{"formula": "HfNb2C2(01-15)", "sg": "R-3m, #166", "xc": "r²SCAN", "work function [eV]": 4.08}
{"formula": "MnCuF6", "sg": "R-3, #148", "xc": "r²SCAN", "remark": "not the ground state", "lowest optical phonon at the zone centre (negative if imaginary) [cm⁻¹]": -1343}
{"formula": "BaCoRhAs2", "sg": "I-4m2", "xc": "r²SCAN", "density of states within about 0.4 eV of the Fermi level [states/eV per atom]": 0.738}
{"formula": "KLuP2S6", "sg": "P-1, #2", "xc": "r²SCAN", "nearest neighbours (P–S) [Å]": 2.00, "nearest neighbours (Lu–S) [Å]": 2.72, "nearest neighbours (K–S) [Å]": 3.15}
{"formula": "SrZn2GaSn", "sg": "I4mm, #107", "xc": "r²SCAN", "interband ε2 (3 eV)": 18, "interband ε2 (5 eV)": 4.9}
{"formula": "RhGeTe", "sg": "P2_1, #4", "xc": "r2SCAN shifted to the HSE06 gap", "calculated onset above band gap [eV]": 0.18, "onset of direct absorption at 10 per μm [eV]": 0.98, "direct absorption at 589 nm [per μm]": 49, "efficiency of an ideal solar cell 0.5 μm thick by direct absorption [%]": 9.7}
{"formula": "BaBi2B4O10", "sg": "P21/c", "case": "O vacancy, site 4e at 0.44 0.12 0.41", "xc": "r2SCAN with HSE06 band edges", "remark": "further charges may be stable", "zero phonon line (hole capture at charge +1) [eV]": 2.63, "relaxation energy (hole capture at charge +1) [eV]": 1.53, "mean phonon energy (hole capture at charge +1) [meV]": 39, "classical barrier to nonradiative capture (hole capture at charge +1) [eV]": 0.20, "emission peak if radiative (hole capture at charge +1) [eV]": 1.10, "emission width at 300 K (hole capture at charge +1) [eV]": 0.72}
{"formula": "SrRh2O4", "sg": "Pnma, #62", "xc": "r²SCAN", "field gradient Vzz (Sr) [×10²¹ V/m²]": 5.31, "field gradient's asymmetry (Sr)": 0.96, "quadrupole coupling size (Sr) [MHz]": 39.2, "highest NQR line (Sr) [MHz]": 6.01}
{"formula": "EuPSe3", "sg": "P21/c", "xc": "r2SCAN+rVV10", "magnetisation [T]": 0.63}
{"formula": "MgTi5Pd6", "sg": "Immm, #71", "xc": "r²SCAN", "field gradient Vzz (Mg) [×10²¹ V/m²]": -0.35, "field gradient's asymmetry (Mg)": 0.37, "quadrupole coupling size (Mg) [MHz]": 1.70, "highest NQR line (Mg) [MHz]": 0.497}
{"formula": "aluminum orthoarsenate", "sg": "P2/c, #13", "xc": "Boltzmann equation in r2SCAN", "share of the lattice thermal conductivity that is tunnelling between modes at 300 K by the Boltzmann equation in r2SCAN [%]": 1.00, "ratio of the best direction's lattice thermal conductivity to the worst's at 300 K by the Boltzmann equation in r2SCAN": 1.41, "lattice thermal conductivity in its worst direction at 300 K by the Boltzmann equation in r2SCAN [W/(m K)]": 22.13, "mean width of the phonons, as a share of their frequency, at 300 K by the Boltzmann equation in r2SCAN [%]": 0.70, "mean lattice thermal conductivity at 300 K by the Boltzmann equation in r2SCAN [W/(m K)]": 26.15, "mean lattice thermal conductivity in r2SCAN at 300 K in grains of 20 nm [W/(m K)]": 8.4}
{"formula": "Sc2Ge", "sg": "P-3m1, #164", "xc": "r2SCAN+D3(BJ)", "lowest optical phonon at the zone centre (negative if imaginary) [cm⁻¹]": 179.9}
{"formula": "monoclinic tungstic oxide", "sg": "P2_1/c, #14", "xc": "r²SCAN", "electron Frohlich coupling": 1.83, "electron polaron binding [meV]": 138, "hole Frohlich coupling": 4.58, "hole polaron binding [meV]": 363, "mean longitudinal polar phonon [meV]": 75}
{"formula": "Ag6MgS4", "sg": "P42/nmc", "xc": "HSE", "calculated least direct gap [eV]": 1.61, "calculated band gap with spin-orbit coupling [eV]": 1.55}
{"formula": "Ge5Sn3C6", "sg": "Cm, #8", "xc": "PET-MAD-S 1.6 (machine-learned potential)", "lowest optical phonon at the zone centre (negative if imaginary) [cm⁻¹]": 39.48}
{"formula": "Ta2VN3", "sg": "P-62c", "xc": "GGA-PBEsol", "lowest optical phonon at the zone centre (negative if imaginary) [cm⁻¹]": 151.4, "resistivity from phonons at 300 K (in the basal plane) [μΩ cm]": 21.46, "resistivity from phonons at 300 K (along c) [μΩ cm]": 16.93, "electron-phonon coupling constant λ": 0.096, "electrons' mean free path at 300 K [nm]": 21.30}
{"formula": "MgTa2B6", "sg": "P6/mmm, #191", "xc": "GGA-PBEsol", "formation energy [eV/atom]": -0.60}
{"formula": "Ca2AuAs2", "sg": "C2/m, #12", "xc": "r²SCAN", "formation energy [eV/atom]": -1.01}
{"formula": "Li2AgAsS4(001)", "sg": "I-4, #82", "xc": "r2SCAN+rVV10", "surface energy [J/m2]": 0.52}
{"formula": "In4NP3", "sg": "R3m, #160", "case": "+1% equibiaxial strain in (0001)", "xc": "PET-OMAD-S (machine-learned potential)", "energy relative to the unstrained cell [meV/atom]": 1.958, "mean in-plane stress, positive in tension [GPa]": 1.365}
{"formula": "HfPtS3Te", "sg": "P3m1, #156", "xc": "r2SCAN+rVV10", "mean electron effective mass [m_e]": 0.67}
{"formula": "Sr2In3Sn2", "sg": "C2/m, #12", "xc": "r²SCAN", "plasma frequency [eV]": 3.63, "rms Fermi velocity [×10⁵ m/s]": 7.39, "resistivity times mean free path [×10⁻¹⁶ Ω m²]": 29.0, "lowest plasma frequency [eV]": 2.19, "highest plasma frequency [eV]": 4.42, "resistivity times mean free path along best axis [×10⁻¹⁶ Ω m²]": 20.9}
{"formula": "W3S2", "sg": "I4/mmm, #139", "xc": "DFT-LDA", "formation energy [eV/atom]": -0.17}
{"formula": "ScMnRhSi2", "sg": "I-4m2", "xc": "r²SCAN", "electrons per atom (filled shells, Sc 3d)": 1.9, "band centre from the Fermi level (filled shells, Sc 3d) [eV]": -2.17, "electrons per atom (filled shells, Mn 3d)": 5.7, "band centre from the Fermi level (filled shells, Mn 3d) [eV]": -2.94, "electrons per atom (filled shells, Rh 4d)": 8.4, "band centre from the Fermi level (filled shells, Rh 4d) [eV]": -3.38}
{"formula": "Ca2SrMg", "sg": "Cmmm, #65", "xc": "PET-MAD-S 1.6 (machine-learned potential)", "highest zone-centre vibration of the computed cell [cm⁻¹]": 180.1}
{"formula": "Ni6PdAl", "sg": "P4/mmm", "xc": "r²SCAN", "plasma frequency [eV]": 5.27, "rms Fermi velocity [×10⁵ m/s]": 3.57, "resistivity times mean free path [×10⁻¹⁶ Ω m²]": 8.43, "lowest plasma frequency [eV]": 5.05, "highest plasma frequency [eV]": 5.38, "resistivity times mean free path along best axis [×10⁻¹⁶ Ω m²]": 7.66}
{"formula": "CsRbTl2Cl8", "sg": "I-4", "xc": "r2SCAN+rVV10", "formation energy [eV/atom]": -1.43}
{"formula": "UNi2Si2", "sg": "P4/nmm", "xc": "GGA-PBEsol", "remark": "not the ground state", "density [g/cm³]": 9.569, "mean distance to the nearest neighbour [Å]": 2.418, "lattice constant a [Å]": 3.938, "lattice constant c [Å]": 9.212, "mean distance from the Ni site to its first shell of neighbours [Å]": 2.288}
{"formula": "RbCaNpBr6", "sg": "P-31c", "xc": "r2SCAN+U", "magnetisation [T]": 0.13}
{"formula": "SrMgCu2Ga2", "sg": "P-3m1, #164", "xc": "r²SCAN", "quadrupole coupling size (Mg) [MHz]": 4.65, "highest NQR line (Mg) [MHz]": 1.39, "field gradient Vzz (Cu) [×10²¹ V/m²]": 1.12, "field gradient's asymmetry (Cu)": 0.00, "quadrupole coupling size (Cu) [MHz]": 5.94, "highest NQR line (Cu) [MHz]": 2.97}
{"formula": "Zr2AgIn2", "sg": "C2/m", "xc": "r²SCAN", "mean Bader basin volume (Zr) [Å³]": 18.5, "mean Bader basin volume (Ag) [Å³]": 21.8, "mean Bader basin volume (In) [Å³]": 23.7}
{"formula": "C28H36N2", "sg": "P-1, #2", "xc": "r2SCAN+rVV10", "electron mass (at 11° from the normal to the ab plane) [m_e]": 3.1, "electron mass (at 22° from a) [m_e]": 12, "electron mass (at 10° from [1−10]) [m_e]": 22}